Compound & Space group & Method & Result & experimental value \\
\hline
LBO (LiB3O5) & Pna2_1 & r²SCAN & phonon entropy at 50 K 3.6 J/(mol K); phonon entropy at 100 K 18.0 J/(mol K); phonon entropy at 200 K 55.8 J/(mol K); phonon entropy at 298 K 94.5 J/(mol K); phonon entropy at 600 K 198.0 J/(mol K); phonon entropy at 1000 K 296.1 J/(mol K) & standard entropy = 96.2 J/(mol K) (orthorhombic, 298 K) \\
TaRu3 & Pm-3m & r²SCAN & isochoric molar heat capacity at 50 K 30.0 J/(mol K); isochoric molar heat capacity at 100 K 68.4 J/(mol K); isochoric molar heat capacity at 200 K 90.4 J/(mol K); isochoric molar heat capacity at 298 K 95.2 J/(mol K); isochoric molar heat capacity at 600 K 98.8 J/(mol K); isochoric molar heat capacity at 1000 K 99.2 J/(mol K) & - \\
Sc8C3OS4 & R-3m & r²SCAN & energy above the convex hull 19 meV/atom; E_coh 6.21 eV atom⁻¹; N(E_F) 0.24 per eV per atom; unenhanced Sommerfeld coefficient γ 9.0 mJ/(mol K²); volumetric mass density 3.76 g/cm³ & - \\
PbMnZrO5 & R-3 & PET-OMat, harmonic, on a structure that the potential relaxed and DFT didn't & edge ratio ν_high/ν_low of the lowest-lying vibrational band gap predicted by an ML potential (1 for a gapless spectrum) 1.02; zero-point energy from a machine-learned potential 58.3 meV/atom; vibrational entropy at 298 K by a learned potential 190.4 J/(mol K) & - \\
MnRe2O8 & C2/m & r²SCAN+U+rVV10 & isochoric molar heat capacity at 50 K 56 J/(mol K); isochoric molar heat capacity at 100 K 111 J/(mol K); isochoric molar heat capacity at 200 K 170 J/(mol K); isochoric molar heat capacity at 298 K 201 J/(mol K); isochoric molar heat capacity at 600 K 246 J/(mol K); isochoric molar heat capacity at 1000 K 263 J/(mol K) & - \\
AgBe2InTe4 & Pc & a learned potential, harmonic, on a structure that the potential relaxed and DFT didn't & edge ratio ν_high/ν_low of the lowest-lying vibrational band gap predicted by an ML potential (1 for a gapless spectrum) 1.1; zero-point energy from a machine-learned potential 36.0 meV/atom; vibrational entropy at 298 K by a learned potential 287.2 J/(mol K) & - \\
Er3Pd20P6 & Fm-3m & r²SCAN & energy above the convex hull 0.0 meV/atom; N(E_F) 0.42 per eV per atom; unenhanced Sommerfeld coefficient γ 28.4 mJ/(mol K²); volumetric mass density 10.43 g/cm³ & - \\
In2Ir2O7 & Fd-3m & r²SCAN & energy above the convex hull 42 meV/atom; E_coh 4.86 eV atom⁻¹; N(E_F) 0.37 per eV per atom; unenhanced Sommerfeld coefficient γ 9.6 mJ/(mol K²); volumetric mass density 9.62 g/cm³; formation energy with SOC -1.333 eV atom⁻¹ & - \\